DFT results

DFT (r2SCAN) predicts that SrY2Ni9 [R-3m] has a magnetization M of 0.19 μ_B/atom.
r2SCAN+rVV10 gives an AlAs (110)/K3Bi (10-10) junction a work per unit area to separate the interface into two free surfaces of 0.624 J/m2, a minimum distance across the interface d_min of 2.81 angstrom and an interface dipole of 1.98 eV.
DFT (r2SCAN) gives a (013)-oriented surface of TiPt2 [Immm, #71] a work function Φ of 4.83 eV.
DFT-PBEsol gives Zr6Cr3Ir2Au [Cmmm, #65] a heat of formation of -0.31 eV/atom.
DFT (r2SCAN) predicts that AgMoSbO6 [P-31c, #163] has an elastic constant C11 of 205 GPa, an elastic constant C12 of 144 GPa, an elastic constant C13 of 34.7 GPa, an elastic constant C33 of 64.4 GPa, an elastic constant C44 of 11.5 GPa and an elastic constant C15 of 0.0 GPa.
r2SCAN with HSE06 band edges predicts that the S self-interstitial in Er2HfS5 [Pnma, #62] (growth conditions giving the lowest defect formation energy) (remark: further charges may be stable) has a defect formation energy ΔH_D,q (q = +2, E_F = E_V) of 1.05 eV, a defect formation energy ΔH_D,q (q = +1, E_F = E_V) of 1.91 eV, a defect formation energy ΔH_D,q (q = 0, E_F = E_V) of 2.19 eV and a defect formation energy ΔH_D,q (q = -2, E_F = E_V) of 6.04 eV.
r2SCAN+U+rVV10 shifted to the HSE06 gap predicts that CsBa2VCl8 [P2/m, #10] has a refractive index extrapolated to infinite wavelength of 1.73, a high-frequency dielectric constant of 3.00, a real refractive index (589 nm) of 1.76, a birefringence Δn at long wavelengths of 0.027, a refractive-index anisotropy at 589 nm of 0.028 and a V-number of 30.
r2SCAN with HSE06 band edges predicts that substitutional Sn on the Bi site in sillenite-type bismuth silicon oxide (growth conditions giving the lowest defect formation energy) has a defect formation enthalpy with the Fermi energy at midgap of 1.49 eV.